At the r2SCAN, fully quasi-harmonic level, cubic TiTaRe2 (Fm-3m) shows a mean linear thermal expansion at 300 K in the full quasi-harmonic approximation by r2SCAN of 5.2 10⁻⁶/K.
According to r²SCAN, orthorhombic Ca2ErGa3 (Cmcm) has a mean linear thermal expansion at 300 K in the full quasi-harmonic approximation by r2SCAN of 16.5 10⁻⁶/K, a share of the positive part of the expansion at 300 K that modes with a negative Grüneisen parameter cancel, by r2SCAN of 0.0 % and an adiabatic warming under pressure at 300 K by r2SCAN of 8.5 K/GPa.
According to r²SCAN, monoclinic Er3NiSi3 (C2/m) has a mean linear thermal expansion at 300 K in the full quasi-harmonic approximation by r2SCAN of 10.7 10⁻⁶/K, a share of the positive part of the expansion at 300 K that modes with a negative Grüneisen parameter cancel, by r2SCAN of 0.0 % and a mismatch between 8 × 10⁻⁶/K and the mean linear thermal expansion from 300 to 1000 K by r2SCAN of 2.9 10⁻⁶/K.
At the r2SCAN, fully quasi-harmonic level, cubic TiVRe2 (Fm-3m) shows a mean linear thermal expansion at 300 K in the full quasi-harmonic approximation by r2SCAN of 5.5 10⁻⁶/K.
At the r²SCAN level, BaTb2O4 (Pnma) shows a mean linear thermal expansion at 300 K in the full quasi-harmonic approximation by r2SCAN of 10.0 10⁻⁶/K and a share of the positive part of the expansion at 300 K that modes with a negative Grüneisen parameter cancel, by r2SCAN of 0.0 %.
According to r2SCAN, fully quasi-harmonic, antifluorite Na2S has a mean linear thermal expansion at 300 K in the full quasi-harmonic approximation by r2SCAN of 28.6 10⁻⁶/K.